DFT results

1. amorphous Si-La-O-N (cation ratio Si:La = 86:14, N/(N+O) = 0.19): r²SCAN (remark: a learned potential made the glass) ΔEf -2.612 eV atom⁻¹
2. amorphous Al66Ta14Si13Sc7 oxide: r²SCAN (remark: a learned potential made the glass) ΔEf -3.113 eV atom⁻¹
3. amorphous Al-Si-O-N (cation ratio Al:Si = 65:35, N/(N+O) = 0.12): r²SCAN (remark: a learned potential made the glass) ΔEf -2.776 eV atom⁻¹
4. amorphous La-Si-Y-Ti-O-N (cation ratio La:Si:Y:Ti = 40:37:17:6, N/(N+O) = 0.31): r²SCAN (remark: a learned potential made the glass) ΔEf -2.797 eV atom⁻¹
5. amorphous AsTe (atomic ratio As:Te = 50:50): r2SCAN+D3 (remark: a learned potential made the glass) ΔEf 0.106 eV atom⁻¹
6. amorphous Si-Y-Al-O-N (cation ratio Si:Y:Al = 68:20:12, N/(N+O) = 0.31): r²SCAN (remark: a learned potential made the glass) ΔEf -2.469 eV atom⁻¹
7. amorphous Al-Si-Ta-O-N (cation ratio Al:Si:Ta = 47:42:11, N/(N+O) = 0.14): r²SCAN (remark: a learned potential made the glass) ΔEf -2.695 eV atom⁻¹
8. amorphous Si-Y-O-N (cation ratio Si:Y = 58:42, N/(N+O) = 0.27): r²SCAN (remark: a learned potential made the glass) ΔEf -2.756 eV atom⁻¹
9. amorphous Si–Se (18 at.% Si and 82 at.% Se): r2SCAN+D3 (remark: a learned potential made the glass) ΔEf -0.177 eV atom⁻¹
10. amorphous Ge–As–Sb–Te–Se (26 at.% Ge, 6 at.% As, 10 at.% Sb, 24.4 at.% Te and 33.6 at.% Se): r2SCAN+D3 (remark: a learned potential made the glass) ΔEf -0.067 eV atom⁻¹